Simulation summary

Calculations on the (010) surface of Ti2GeO6 (C2/c) (12.3 Å slab) with PBEsol yield a surface energy per unit area of 1.46 J m-2.